Calculated properties

MgCe₂Rb₂Se₆ (space group C2/m, monoclinic) was studied in r2SCAN+rVV10 shifted to the HSE06 gap, where its RI (λ = 589 nm, ⊥ ab plane) equals 2.43, its n (E ∥ b, λ = 589 nm) equals 3.13 and its a-axis refractive index at 589 nm equals 3.15. ScPSe₃S (space group P1̄, triclinic) was studied in r2SCAN+rVV10 shifted to the HSE06 gap, where its refractive index at 46° from [001] at a wavelength of 589 nm equals 2.68, its n(589 nm) at 41° from the b axis equals 2.80 and its 589 nm index of refraction with vibration direction approximately normal to (100) equals 3.12. PuHg₂Cl₈ (space group P1̄, triclinic) was studied in r2SCAN+rVV10 shifted to the HSE06 gap, where its n(589 nm) at 40° from the b axis equals 1.97, its refractive index at 51° from [001] at a wavelength of 589 nm equals 2.10 and its n(589 nm) at 16° from the a axis equals 2.18. ScBi₃Se₆ (space group P2₁/m, monoclinic) was studied in r2SCAN+rVV10 shifted to the HSE06 gap, where its refractive index at 27° from [001] at a wavelength of 589 nm equals 4.63, its n (E ∥ b, λ = 589 nm) equals 4.70 and its n(589 nm) at 11° from the a axis equals 5.28. Within r2SCAN shifted to the HSE06 gap, RbKCuF6 (space group P312) is found to have a RI at 589 nm (polarization ⊥ c) of 1.75 and a refractive index along the c axis at 589 nm of 1.94. In₂MgBiO₆ (space group R3, rhombohedral) was studied in r2SCAN shifted to the HSE06 gap, where its RI at 589 nm (polarization ⊥ c) equals 2.32 and its refractive index along the c axis at 589 nm equals 1.88. C₆H₈N₂S₄ (space group P2₁/c, monoclinic) was studied in r2SCAN+rVV10 shifted to the HSE06 gap, where its refractive index (589 nm, nearly ⊥ ab plane) equals 1.90, its n(589 nm) at 3° from the a axis equals 2.06 and its n (E ∥ b, λ = 589 nm) equals 2.17. Li3SrNbN3 (space group R-3) was studied in r2SCAN shifted to the HSE06 gap, where its RI at 589 nm (polarization ⊥ c) equals 2.48 and its refractive index along the c axis at 589 nm equals 2.54. Nb₃Cl₈ (space group R3̄m, rhombohedral) was studied in r2SCAN+rVV10 shifted to the HSE06 gap, where its RI at 589 nm (polarization ⊥ c) equals 2.62 and its refractive index along the c axis at 589 nm equals 1.90. Within r2SCAN+U shifted to the HSE06 gap, FePaP₂O₈ (space group P1̄, triclinic) is found to have a n(589 nm) at 58° from the b axis of 1.75, a n(589 nm) at 29° from the a axis of 1.76 and a refractive index (589 nm, nearly ⊥ ab plane) of 1.81. Within r2SCAN shifted to the HSE06 gap, Tm₁₀S₁₉ (space group P4₂/n, tetragonal) is found to have a RI at 589 nm (polarization ⊥ c) of 3.48 and a refractive index along the c axis at 589 nm of 2.83. Within r2SCAN shifted to the HSE06 gap, TlIn2AlF6 (space group P-1) is found to have a refractive index at 46° from [001] at a wavelength of 589 nm of 1.97, a n(589 nm) at 49° from the b axis of 2.10 and a n(589 nm) at 25° from the a axis of 2.43. Within r2SCAN+rVV10 shifted to the HSE06 gap, CmI2Cl (space group C2/m) is found to have a refractive index at 45° from [001] at a wavelength of 589 nm of 1.94, a n (E ∥ b, λ = 589 nm) of 1.97 and a n(589 nm) at 26° from the a axis of 2.05. Within r2SCAN+rVV10 shifted to the HSE06 gap, PuBa₂S₆ (space group P4₂/nmc, tetragonal) is found to have a RI at 589 nm (polarization ⊥ c) of 2.85 and a refractive index along the c axis at 589 nm of 2.89. Within r2SCAN+U shifted to the HSE06 gap, Nb₃WP₆O₂₄ (space group R3, rhombohedral) is found to have a RI at 589 nm (polarization ⊥ c) of 1.88 and a refractive index along the c axis at 589 nm of 1.85. Within r2SCAN+rVV10 shifted to the HSE06 gap, In₃AsSe₆ (space group P1̄, triclinic) is found to have a refractive index at 43° from [001] at a wavelength of 589 nm of 3.40, a n(589 nm) at 40° from the a axis of 3.72 and a n(589 nm) at 21° from the b axis of 4.05. Rb₂CaC₂O₆ (space group R3̄m, rhombohedral) was studied in r2SCAN shifted to the HSE06 gap, where its RI at 589 nm (polarization ⊥ c) equals 1.66 and its refractive index along the c axis at 589 nm equals 1.51. PbBOF₃ (space group P2₁/c, monoclinic) was studied in r2SCAN+rVV10 shifted to the HSE06 gap, where its refractive index at 7° from [001] at a wavelength of 589 nm equals 1.77, its n (E ∥ b, λ = 589 nm) equals 1.78 and its 589 nm index of refraction with vibration direction approximately normal to (100) equals 1.79. Within r2SCAN+rVV10 shifted to the HSE06 gap, C₁₀H₁₈N₄O₃ (space group Cmcm, orthorhombic) is found to have an a-axis refractive index at 589 nm of 1.91, a n (E ∥ b, λ = 589 nm) of 1.54 and a refractive index along the c axis at 589 nm of 1.86. Within r2SCAN shifted to the HSE06 gap, RbMnRu2O8 (space group P-1) is found to have a refractive index at 48° from [001] at a wavelength of 589 nm of 2.82, a n(589 nm) at 32° from the b axis of 3.45 and a n(589 nm) at 45° from the a axis of 5.07. BiY₂SbO₈ (space group Cmmm, orthorhombic) was studied in r2SCAN shifted to the HSE06 gap, where its a-axis refractive index at 589 nm equals 2.17, its n (E ∥ b, λ = 589 nm) equals 2.02 and its refractive index along the c axis at 589 nm equals 2.17. Tl₄LiI₅ (space group R3̄m, rhombohedral) was studied in r2SCAN+rVV10 shifted to the HSE06 gap, where its RI at 589 nm (polarization ⊥ c) equals 2.49 and its refractive index along the c axis at 589 nm equals 2.64. Within r2SCAN shifted to the HSE06 gap, RbPbCuF6 (space group Imma) is found to have an a-axis refractive index at 589 nm of 1.99, a n (E ∥ b, λ = 589 nm) of 1.79 and a refractive index along the c axis at 589 nm of 1.97. CH₄N₃Rb (space group Pnma, orthorhombic) was studied in r2SCAN+rVV10 shifted to the HSE06 gap, where its a-axis refractive index at 589 nm equals 1.68, its n (E ∥ b, λ = 589 nm) equals 1.84 and its refractive index along the c axis at 589 nm equals 1.71.